When CCPS (P2_1/c) is calculated with r2SCAN+rVV10, the E_exf per unit area is 18.4 meV/Å², the layer exfoliation energy (ΔE_exf) is 56 meV/atom, the monolayer ionization energy is 6.19 eV and the electron affinity (EA) of a single layer is 4.74 eV. When Pt2Zn4GaAl intermetallic (P-6m2) is calculated with r2SCAN, the imaginary part of the interband dielectric function at 3 eV is 19 and the imaginary part of the interband dielectric function at 5 eV is 6.0. When the (11-22) surface of Gd5Ge3C (P6_3/mcm) is calculated with r2SCAN, the electron work function is 3.4 eV. We ran r2SCAN on Sr2IrAu3Sn4 (P-4m2) and found that its distance between the nearest gold and tin atoms is 2.69 Å, its distance between the nearest iridium and tin atoms is 2.69 Å and its distance between the nearest strontium and iridium atoms is 3.56 Å.